DFT results

r²SCAN predicts that Hg7K2 (space group P-3m1) has an energy above hull of 0.0 meV/atom, a cohesive energy of 0.80 eV/atom, a states at Fermi level of 0.32 per eV per atom, an unenhanced Sommerfeld coefficient of 6.75 mJ/(mol K²), a density of 9.29 g/cm³ and a formation energy with spin-orbit coupling of -0.254 eV/atom.

r²SCAN predicts that GaNPtSr2 (space group P21/m) has an energy above hull of 55 meV/atom, a cohesive energy of 4.20 eV/atom, a states at Fermi level of 0.31 per eV per atom, an unenhanced Sommerfeld coefficient of 3.60 mJ/(mol K²), a density of 6.63 g/cm³ and a formation energy with spin-orbit coupling of -0.802 eV/atom.

r²SCAN predicts that Hf3Pd2AuAl3 (space group P-62m) has an energy above hull of 61 meV/atom, a cohesive energy of 5.29 eV/atom, a states at Fermi level of 0.46 per eV per atom, an unenhanced Sommerfeld coefficient of 9.63 mJ/(mol K²), a density of 10.72 g/cm³ and a formation energy with spin-orbit coupling of -0.699 eV/atom.

r²SCAN gives Au2GaGeLi2 (space group P-6m2) an energy above hull of 6 meV/atom, a cohesive energy of 3.22 eV/atom, a states at Fermi level of 0.24 per eV per atom, an unenhanced Sommerfeld coefficient of 3.48 mJ/(mol K²), a density of 9.33 g/cm³ and a formation energy with spin-orbit coupling of -0.442 eV/atom.